Computed values

DFT-PBEsol run on MoVHfC2 (space group R3m), on the lattice of TiVMoC2 finished: density of states within about 0.2 eV of the Fermi level = 0.321 states/eV per atom, Drude plasma energy (mean over directions) = 4.227 eV, Drude plasma energy (in the basal plane) = 4.252 eV, Drude plasma energy (along c) = 4.177 eV, resistivity times mean free path, ρλ (mean over directions) = 14.53 10⁻¹⁶ Ω m², resistivity times mean free path, ρλ (in the basal plane) = 14.57 10⁻¹⁶ Ω m²
DFT-PBE run on L10 iron platinum(101), 17.5 Å film finished: density of states within about 0.2 eV of the Fermi level = 0.741 states/eV per atom, spin polarisation near the Fermi level = -50.69 %, largest spin moment on one atom = 3.058 μB
DFT-PBE run on Mo2Zr2CN (space group I-4m2), on the lattice of Ti2Mo2CN finished: density of states within about 0.2 eV of the Fermi level = 0.625 states/eV per atom
DFT-PBEsol run on D022 titanium trialuminide finished: density of states within about 0.2 eV of the Fermi level = 0.432 states/eV per atom, mean Fermi velocity = 4.682 10⁵ m/s, Drude plasma energy (mean over directions) = 4.234 eV, Drude plasma energy (in the basal plane) = 4.365 eV, Drude plasma energy (along c) = 3.960 eV, resistivity times mean free path, ρλ (mean over directions) = 14.45 10⁻¹⁶ Ω m²
DFT (LDA) run on gamma-CuTi (space group P4/nmm), +2% biaxial strain in the (001) plane finished: density of states within about 0.2 eV of the Fermi level = 0.615 states/eV per atom, mean Fermi velocity = 3.778 10⁵ m/s
DFT (r2SCAN) run on rhombohedral Sb (space group R-3m), -2% biaxial strain in the (10-10) plane (remark: doubtful) finished: density of states within about 0.2 eV of the Fermi level = 0.068 states/eV per atom, resistivity times mean free path, ρλ (mean over directions) = 88.51 10⁻¹⁶ Ω m²
DFT-PBEsol run on rock-salt HfC (space group Fm-3m), +1.5% uniaxial strain along [001] finished: density of states within about 0.2 eV of the Fermi level = 0.146 states/eV per atom, Drude plasma energy (mean over directions) = 3.559 eV, Drude plasma energy (in the basal plane) = 3.540 eV, Drude plasma energy (along c) = 3.597 eV, resistivity times mean free path, ρλ (mean over directions) = 27.05 10⁻¹⁶ Ω m², resistivity times mean free path, ρλ (in the basal plane) = 27.64 10⁻¹⁶ Ω m²
DFT-PBE run on rock-salt ScAs (space group Fm-3m), +2% biaxial strain in the (001) plane finished: density of states within about 0.2 eV of the Fermi level = 0.136 states/eV per atom, energy relative to the unstrained cell = 10.10 meV/atom, mean in-plane stress, positive in tension = 3.791 GPa
LDA (VWN) run on WTaSi4 (space group Cmmm) finished: density of states within about 0.2 eV of the Fermi level = 0.237 states/eV per atom
DFT-PBEsol run on AlAgPtRu (space group F-43m) finished: density of states within about 0.2 eV of the Fermi level = 0.925 states/eV per atom, mean Fermi velocity = 3.341 10⁵ m/s, shear modulus (Hill average) = 55.79 GPa, Young's modulus (Hill average) = 153.6 GPa, elastic constant C11 = 240.3 GPa, elastic constant C12 = 189.6 GPa
DFT (LDA) run on L10 AuPd (remark: doubtful) finished: density of states within about 0.2 eV of the Fermi level = 0.685 states/eV per atom
DFT (r2SCAN) run on WC-type molybdenum monophosphide, +0.8% uniaxial strain along [0001] finished: density of states within about 0.2 eV of the Fermi level = 0.366 states/eV per atom, mean Fermi velocity = 6.477 10⁵ m/s, energy relative to the unstrained cell = 1.239 meV/atom, uniaxial stress, positive in tension = 3.402 GPa
DFT-PBE run on Tl3Zn3Nd2 (space group Pmmm), +0.8% biaxial strain in the (010) plane finished: density of states within about 0.2 eV of the Fermi level = 1.299 states/eV per atom, spin polarisation near the Fermi level = 39.34 %, largest spin moment on one atom = 3.182 μB, energy relative to the unstrained cell = 0.552 meV/atom, mean in-plane stress, positive in tension = 0.410 GPa
PBEsol+SOC run on L10 ZnPt (space group P4/mmm), at 5 GPa finished: density of states within about 0.2 eV of the Fermi level = 0.213 states/eV per atom, mean Fermi velocity = 11.03 10⁵ m/s
DFT (r2SCAN) run on Hf3ZrN4 (space group P-6m2) finished: density of states within about 0.2 eV of the Fermi level = 0.244 states/eV per atom, shear modulus (Hill average) = 168.5 GPa, Young's modulus (Hill average) = 419.1 GPa, elastic constant C11 = 539.0 GPa, elastic constant C12 = 149.0 GPa, elastic constant C13 = 127.0 GPa
DFT-PBE run on PdNa2H2 (space group I4/mmm) finished: density of states within about 0.2 eV of the Fermi level = 0.081 states/eV per atom, Drude plasma energy (mean over directions) = 2.112 eV, Drude plasma energy (in the basal plane) = 2.546 eV, Drude plasma energy (along c) = 0.652 eV, resistivity times mean free path, ρλ (mean over directions) = 62.36 10⁻¹⁶ Ω m², resistivity times mean free path, ρλ (in the basal plane) = 43.05 10⁻¹⁶ Ω m²
DFT (LDA) run on VNiSi (space group F-43m) finished: density of states within about 0.2 eV of the Fermi level = 1.365 states/eV per atom, mean Fermi velocity = 1.528 10⁵ m/s, spin polarisation near the Fermi level = 68.04 %, largest spin moment on one atom = 0.626 μB
DFT-PBEsol run on TaSbSe5 (space group I4mm) finished: density of states within about 0.2 eV of the Fermi level = 0.429 states/eV per atom
LDA (VWN) run on Li2PtAl (space group F-43m) finished: density of states within about 0.2 eV of the Fermi level = 0.339 states/eV per atom, mean Fermi velocity = 8.639 10⁵ m/s
DFT (LDA) run on L21 InCu2Y finished: density of states within about 0.2 eV of the Fermi level = 0.328 states/eV per atom, mean Fermi velocity = 6.888 10⁵ m/s
revPBE run on AgCuSn (space group F-43m), on the lattice of AgCuAl finished: density of states within about 0.2 eV of the Fermi level = 0.333 states/eV per atom, mean Fermi velocity = 12.34 10⁵ m/s
DFT-PBEsol run on PbMg (space group P-6m2) finished: density of states within about 0.2 eV of the Fermi level = 0.468 states/eV per atom
DFT-PBEsol run on niccolite (nickel monoarsenide) finished: density of states within about 0.2 eV of the Fermi level = 0.549 states/eV per atom, mean Fermi velocity = 5.812 10⁵ m/s, shear modulus (Hill average) = 53.54 GPa, Young's modulus (Hill average) = 144.0 GPa, elastic constant C11 = 214.6 GPa, elastic constant C12 = 133.5 GPa
PW91 run on Hg2S (space group Pn-3m) (remark: doubtful) finished: density of states within about 0.2 eV of the Fermi level = 0.696 states/eV per atom